Calculated properties

Q: What does r2SCAN+rVV10 give for Bi2Pd2Sr (P4/nmm, #129)?
A: The energy above hull is 6 meV/atom, the cohesive energy is 3.82 eV/atom, the states at Fermi level is 0.45 per eV per atom, the unenhanced Sommerfeld coefficient is 5.30 mJ/(mol K²), the density is 9.48 g/cm³ and the formation energy with spin-orbit coupling is -0.587 eV/atom.

Q: What does DFT-r2SCAN give for GeNb5 (Cmmm, #65)?
A: The energy above hull is 67 meV/atom, the cohesive energy is 6.20 eV/atom, the states at Fermi level is 0.70 per eV per atom, the unenhanced Sommerfeld coefficient is 9.96 mJ/(mol K²) and the density is 8.51 g/cm³.

Q: What does DFT-r2SCAN give for AgAl9Ga2 (P4/mmm, #123)?
A: The energy above hull is 134 meV/atom, the cohesive energy is 3.28 eV/atom, the states at Fermi level is 0.41 per eV per atom, the unenhanced Sommerfeld coefficient is 11.4 mJ/(mol K²) and the density is 4.05 g/cm³.

Q: What does DFT-r2SCAN give for AuSn2Zr (P4/nmm, #129)?
A: The energy above hull is 59 meV/atom, the cohesive energy is 4.28 eV/atom, the states at Fermi level is 0.46 per eV per atom, the unenhanced Sommerfeld coefficient is 4.36 mJ/(mol K²), the density is 10.15 g/cm³ and the formation energy with spin-orbit coupling is -0.379 eV/atom.

Q: What does DFT-r2SCAN give for Ni15PtAl4 (P4/mmm)?
A: The energy above hull is 31 meV/atom, the cohesive energy is 4.83 eV/atom, the states at Fermi level is 0.76 per eV per atom, the unenhanced Sommerfeld coefficient is 35.8 mJ/(mol K²), the density is 8.81 g/cm³ and the formation energy with spin-orbit coupling is -0.343 eV/atom.

Q: What does DFT-r2SCAN give for AuS5Sc7 (Cmcm, #63)?
A: The energy above hull is 5 meV/atom, the cohesive energy is 5.36 eV/atom, the states at Fermi level is 0.55 per eV per atom, the unenhanced Sommerfeld coefficient is 16.8 mJ/(mol K²), the density is 4.58 g/cm³ and the formation energy with spin-orbit coupling is -1.801 eV/atom.

Task: estimate the r2SCAN+rVV10 result for S4SnTa (C2/m, #12).
Answer: energy above hull 57 meV/atom, cohesive energy 4.83 eV/atom, states at Fermi level 0.44 per eV per atom, unenhanced Sommerfeld coefficient 6.18 mJ/(mol K²), density 5.38 g/cm³ and formation energy with spin-orbit coupling -0.803 eV/atom

Task: estimate the DFT-r2SCAN result for AgPtY2 (Fm-3m, #225).
Answer: energy above hull 36 meV/atom, cohesive energy 5.01 eV/atom, states at Fermi level 0.61 per eV per atom, unenhanced Sommerfeld coefficient 5.76 mJ/(mol K²), density 8.99 g/cm³ and formation energy with spin-orbit coupling -0.805 eV/atom

Task: estimate the DFT-r2SCAN result for Au12MgZn6 (R-3, #148).
Answer: energy above hull 23 meV/atom, cohesive energy 2.94 eV/atom, states at Fermi level 0.28 per eV per atom, unenhanced Sommerfeld coefficient 12.3 mJ/(mol K²), density 14.8 g/cm³ and formation energy with spin-orbit coupling -0.230 eV/atom

Task: estimate the DFT-r2SCAN result for RhAuZn6 (Fmmm).
Answer: energy above hull 85 meV/atom, cohesive energy 2.41 eV/atom, states at Fermi level 0.33 per eV per atom, unenhanced Sommerfeld coefficient 6.16 mJ/(mol K²), density 10.05 g/cm³ and formation energy with spin-orbit coupling -0.203 eV/atom

Q: What does DFT-r2SCAN give for SrRhIrSn2 (P4/nmm)?
A: The energy above hull is 0.0 meV/atom, the cohesive energy is 4.79 eV/atom, the states at Fermi level is 0.47 per eV per atom, the unenhanced Sommerfeld coefficient is 5.55 mJ/(mol K²), the density is 9.25 g/cm³ and the formation energy with spin-orbit coupling is -0.609 eV/atom.

Q: What does DFT-r2SCAN give for HfMg (R-3m, #166)?
A: The energy above hull is 41 meV/atom, the cohesive energy is 4.00 eV/atom, the states at Fermi level is 0.54 per eV per atom, the unenhanced Sommerfeld coefficient is 2.52 mJ/(mol K²), the density is 7.39 g/cm³ and the formation energy with spin-orbit coupling is 0.032 eV/atom.

Task: estimate the DFT-r2SCAN result for HfInZr2 (P4/mmm, #123).
Answer: energy above hull 50 meV/atom, cohesive energy 5.25 eV/atom, states at Fermi level 0.91 per eV per atom, unenhanced Sommerfeld coefficient 8.56 mJ/(mol K²), density 8.70 g/cm³ and formation energy with spin-orbit coupling -0.217 eV/atom

Q: What does DFT-r2SCAN give for NO2Y3 (Pnma, #62)?
A: The energy above hull is 94 meV/atom, the cohesive energy is 6.53 eV/atom, the states at Fermi level is 0.27 per eV per atom, the unenhanced Sommerfeld coefficient is 3.78 mJ/(mol K²) and the density is 6.16 g/cm³.

Task: estimate the DFT-r2SCAN result for Ti2CoIr2PdAl2 (P-4m2).
Answer: energy above hull 14 meV/atom, cohesive energy 5.86 eV/atom, states at Fermi level 0.44 per eV per atom, unenhanced Sommerfeld coefficient 8.32 mJ/(mol K²), density 10.34 g/cm³ and formation energy with spin-orbit coupling -0.899 eV/atom

Task: estimate the DFT-r2SCAN result for B2CoRu2 (P4/mbm, #127).
Answer: energy above hull 103 meV/atom, cohesive energy 6.12 eV/atom, states at Fermi level 0.52 per eV per atom, unenhanced Sommerfeld coefficient 6.15 mJ/(mol K²) and density 9.75 g/cm³